Calculated properties

crystal & symmetry & case & method & remark & result \\
\hline
CrAu$_{5}$ & C2/m & - & rev-vdW-DF2 & not the ground state & electronic density of states near the Fermi level (within about 0.4 eV) 0.473 states/eV per atom; spin polarization near the Fermi level 26.67 %; max. atomic spin moment m$_{s}$ 3.605 Bohr magnetons \\
PuAmO$_{3}$ & Pnma & - & r²SCAN+U & - & saturation magnetisation μ_0M_s 1.64 T; spin polarisation at the Fermi level 100 % \\
SrCa$_{2}$YAu$_{4}$ & R$\bar{3}$m & - & r2SCAN & - & interband contribution to ε$_{2}$ at 0.5 eV 91; interband contribution to ε$_{2}$ at 0.75 eV 32; interband contribution to ε$_{2}$ at 1 eV 14; interband contribution to ε$_{2}$ at 1.25 eV 8.7; interband contribution to ε$_{2}$ at 1.5 eV 5.0; interband contribution to ε$_{2}$ at 2 eV 4.0 \\
Sc$_{5}$AlN$_{6}$ & P2/m & - & MACE-MPA-0 (machine-learned potential) & - & volume 11.0 Å³/atom \\
La$_{2}$ScAlO$_{6}$ & P2$_{1}$/c & scandium antisite on the lanthanum site & r²SCAN with HSE06 band edges & - & no. of unpaired e⁻ (charge +2) 0.00; no. of unpaired e⁻ (charge 0) 0.00; no. of unpaired e⁻ (charge -1) 1 \\
LuScO$_{3}$ & Pnma & - & r2SCAN & has imaginary modes & most negative vibrational frequency of the lattice -19 cm⁻¹; highest phonon frequency ω$_{max}$ 711 cm⁻¹; frequency of the highest longitudinal optical (LO) mode at the Γ point 711 cm⁻¹ \\
scheelite-type PbWO$_{4}$ & - & - & r2SCAN & - & lattice contribution to the thermal conductivity along a at room temperature (Boltzmann transport, r2SCAN functional) 1.48 W/(m K); BTE-calculated b-direction phonon thermal conductivity κ$_{ph}$ at room temperature in r2SCAN 1.48 W/(m K); c-axis lattice thermal conductivity at room temperature from the Boltzmann transport equation with r2SCAN 1.39 W/(m K); thermal-conductivity-weighted median phonon mean free path at room temperature from r2SCAN BTE calculations 4.0 nm; direction-averaged phonon thermal conductivity of the isotopically pure crystal at room temperature from the Boltzmann transport equation with r2SCAN 1.45 W/(m K); relative weight of four-phonon processes in the scattering of heat-conducting phonons at room temperature (r2SCAN Boltzmann transport) 16.9 % \\
TiSnS$_{2}$Te$_{2}$ & P3m1 & - & PBEsol+DMFT & - & largest long-lived d-shell local moment in the paramagnetic state 0.093 Bohr magnetons; largest instantaneous d-shell magnetic moment 1.476 Bohr magnetons; mass enhancement m*/m 1.049 \\
ordered Ba$_{0.8}$Sr$_{0.2}$SnO$_{3}$ & P4/mmm & - & r2SCAN & - & volume 14.0 Å³/atom \\
CaZrMn$_{4}$Si$_{4}$ & P4/mmm & - & r2SCAN & - & volume 15.3 Å³/atom \\
hexagonal La$_{2}$O$_{3}$ & P$\bar{3}$m1 & complex formed by germanium substituting for lanthanum and zirconium substituting for lanthanum & HSE06 & - & pair binding energy ((Ge$_{La}$–Zr$_{La}$)$^{+2}$ from Ge$_{La}^{+1}$ + Zr$_{La}^{+1}$, energy released on pairing) 0.30 eV; pair binding energy ((Ge$_{La}$–Zr$_{La}$)$^{-2}$ from Ge$_{La}^{-3}$ + Zr$_{La}^{+1}$, energy released on pairing) 0.81 eV \\
Nb$_{3}$SnO$_{6}$ & P6$_{3}$22 & - & r2SCAN & - & volume 14.1 Å³/atom \\
ZnBeSe2 & Pmc21 & - & the study of doping limits (r²SCAN, against HSE06's band edges) & - & Fermi-level limit for hole doping, measured upward from the top of the valence band -0.75 eV; depth of the n-type pinning level below the bottom of the conduction band 0.91 eV \\
La2MgIn2 & C2/m & - & r2SCAN & - & minimum Mg–In interatomic distance 2.87 Å; minimum La–In interatomic distance 3.37 Å \\
YNbRh2Bi2 & Pmn21 & - & r2SCAN & signs depend on the cell's orientation & second-order non-linear optical coefficient d31 220 pm/V; second-order non-linear optical coefficient d32 -175 pm/V; second-order non-linear optical coefficient d33 -28.5 pm/V \\
UO$_{3}$ & C2/c & - & G0W0@r²SCAN (with r²SCAN's spin-orbit coupling added) & - & calculated minimum direct band gap (G0W0+SOC) 3.86 eV; calculated minimum direct gap minus fundamental gap from G0W0 with spin-orbit coupling 0.07 eV \\